Computed values

Crystal & Symmetry & Functional & Result \\
\hline
BrCs$_2$IORb$_2$ & No. 107 & r2SCAN+D3(BJ)-ATM & direction-averaged optical dielectric constant 2.769; directionally averaged long-wavelength refractive index 1.664 \\
BaGeS2 & P21/c & r2SCAN+rVV10 & bulk modulus under hydrostatic loading 28.9 GPa \\
La3Ag3Si2Ge & P-62m & PET-OMat-S (machine-learned potential) & compression modulus 66 GPa \\
KLi2YCl6 & R3 & r2SCAN+rVV10 shifted to the HSE06 gap & direct-transition absorption onset at α = 1 × 10⁴ cm⁻¹ 6.63 eV; computed offset of the absorption onset above the band gap 0.00 eV; direct-transition absorption onset at α = 10 × 10⁴ cm⁻¹ 6.70 eV; absorption coefficient at 589 nm from direct transitions 0.00 per μm; ideal solar cell efficiency for a 0.5 μm thick absorber with direct absorption only 0.0 % \\